First-principles data

At the r²SCAN level, Yb2Ti2O7 [Fd-3m] shows a sizes of spin moments (with spin-orbit coupling, Yb) of 0.83 μB and a net spin moment (with spin-orbit coupling) of 1.84 μB per formula unit.
According to r2SCAN+rVV10, Cl6LiPbPu [No. 163] has a sizes of spin moments (with spin-orbit coupling, Pu) of 4.54 μB and a net spin moment (with spin-orbit coupling) of 4.85 μB per formula unit.
According to r2SCAN+rVV10, CsNpS4Si [No. 2] has a sizes of spin moments (with spin-orbit coupling, Np) of 3.56 μB.
At the r²SCAN level, Ni4RhTa [No. 216] shows a sizes of spin moments (with spin-orbit coupling, Ni) of 0.40 μB, a sizes of spin moments (with spin-orbit coupling, Rh) of 0.42 μB and a net spin moment (with spin-orbit coupling) of 1.71 μB per formula unit.
At the r²SCAN level, GeNiPt3 [No. 62] shows a sizes of spin moments (with spin-orbit coupling, Ni) of 0.82 μB.
According to r2SCAN+rVV10, NaS4Tl2U [No. 10] has a sizes of spin moments (with spin-orbit coupling, U) of 1.08 μB.
According to r²SCAN, H5OsPu [No. 63] has a sizes of spin moments (with spin-orbit coupling, Pu) of 4.23 μB.
At the r²SCAN level, Hf6MnPt2 [No. 38] shows a sizes of spin moments (with spin-orbit coupling, Mn) of 0.81 μB and a net spin moment (with spin-orbit coupling) of 0.08 μB per formula unit.
At the r2SCAN+rVV10 level, Na4PaSe8Y3 [No. 166] shows a sizes of spin moments (with spin-orbit coupling, Pa) of 1.11 μB and a net spin moment (with spin-orbit coupling) of 0.00 μB per formula unit.
According to r2SCAN+U+rVV10, Br6CuScTl [No. 5] has a sizes of spin moments (with spin-orbit coupling, Cu) of 0.47 μB.
According to r²SCAN, Ru2TaZr [No. 123] has a sizes of spin moments (with spin-orbit coupling, Ru) of 0.22 μB and a net spin moment (with spin-orbit coupling) of 0.39 μB per formula unit.
According to r2SCAN+rVV10, K3LiNp2Te6 [No. 12] has a sizes of spin moments (with spin-orbit coupling, Np) of 3.09 μB.
According to r²SCAN, Al2FeIr2NiTi2 [No. 115] has a sizes of spin moments (with spin-orbit coupling, Fe) of 1.39 μB.
At the r2SCAN+rVV10 level, K3ScPu2S6 [C2/m] shows a sizes of spin moments (with spin-orbit coupling, Pu) of 4.53 μB.
According to r2SCAN+U, AsKO5Pu [No. 15] has a sizes of spin moments (with spin-orbit coupling, Pu) of 3.30 μB and a net spin moment (with spin-orbit coupling) of 3.85 μB per formula unit.
At the r²SCAN level, ScAm2TaO6 [P21/c] shows a sizes of spin moments (with spin-orbit coupling, Am) of 5.89 μB.
According to r2SCAN+U, Ni2O24P6V3W [No. 1] has a sizes of spin moments (with spin-orbit coupling, Ni) of 1.76 μB, a sizes of spin moments (with spin-orbit coupling, V) of 1.51 μB, a sizes of spin moments (with spin-orbit coupling, W) of 0.43 μB and a net spin moment (with spin-orbit coupling) of 1.04 μB per formula unit.
According to r2SCAN+rVV10, Am2SSe2 [No. 63] has a sizes of spin moments (with spin-orbit coupling, Se) of 0.18 μB, a sizes of spin moments (with spin-orbit coupling, S) of 0.15 μB and a net spin moment (with spin-orbit coupling) of 11.71 μB per formula unit.
According to r2SCAN+U, Br9Cs3In2Pu [No. 12] has a sizes of spin moments (with spin-orbit coupling, Pu) of 4.66 μB.
At the r²SCAN level, CrPd12Pt3 [No. 123] shows a sizes of spin moments (with spin-orbit coupling, Cr) of 3.26 μB, a sizes of spin moments (with spin-orbit coupling, Pt) of 0.20 μB and a net spin moment (with spin-orbit coupling) of 1.06 μB per formula unit.
According to r²SCAN, AgAu2F8 [No. 14] has a sizes of spin moments (with spin-orbit coupling, Ag) of 0.52 μB and a net spin moment (with spin-orbit coupling) of 0.98 μB per formula unit.
According to r2SCAN+rVV10, K2Se6U2Zr [No. 12] has a sizes of spin moments (with spin-orbit coupling, U) of 2.35 μB, a sizes of spin moments (with spin-orbit coupling, Zr) of 0.28 μB and a net spin moment (with spin-orbit coupling) of 5.78 μB per formula unit.
At the r²SCAN level, La2MnPt9 [P4/mmm] shows a sizes of spin moments (with spin-orbit coupling, Mn) of 4.19 μB.
At the r²SCAN level, Ba2CaIrO6 [No. 225] shows a sizes of spin moments (with spin-orbit coupling, Ir) of 1.08 μB and a sizes of spin moments (with spin-orbit coupling, O) of 0.16 μB.